Within r2SCAN, monoclinic intermetallic Pd2Zn6Al (C2/m) is found to have a C11 of 178 GPa, a C12 of 81.4 GPa, a C13 of 86.4 GPa, a C22 of 183 GPa, a C23 of 66.9 GPa and a C33 of 143 GPa.
Within r2SCAN+rVV10, triclinic VTeSe4 (P-1) is found to have a C45 of -1.1 GPa, a C46 of 2.6 GPa and a C56 of 0.2 GPa.
rhombohedral intermetallic LaNiCuZn (R3m) was studied in r2SCAN, where its C11 equals 141 GPa, its C12 equals 67.5 GPa, its C13 equals 53.5 GPa, its C33 equals 114 GPa, its C44 equals 18.0 GPa and its C14 equals -4.3 GPa.
triclinic NbSe2Cl2 (P-1) was studied in r2SCAN+rVV10, where its C44 equals 6.1 GPa, its C55 equals 9.6 GPa, its C66 equals 47.0 GPa, its C14 equals -0.5 GPa, its C15 equals -2.0 GPa and its C16 equals 0.7 GPa.
Within r2SCAN, tetragonal Cu2Te2O5Cl2 (P-4) is found to have a C11 of 42.4 GPa, a C12 of 9.9 GPa, a C13 of 17.7 GPa, a C33 of 104 GPa, a C44 of 18.0 GPa and a C66 of 15.3 GPa.
Within r2SCAN, orthorhombic intermetallic NiCuAu2 (Cmmm) is found to have a C44 of 88.5 GPa, a C55 of 60.8 GPa and a C66 of 91.9 GPa.
Within r2SCAN+rVV10 and r2SCAN, tetragonal MgZnSnSe4 (magnesium zinc tin selenide) (I-4) is found to have a C16 of 1.1 GPa.
Within r2SCAN, monoclinic Na5P3O10 (pentasodium triphosphate) (C2/c) is found to have a C46 of 1.6 GPa.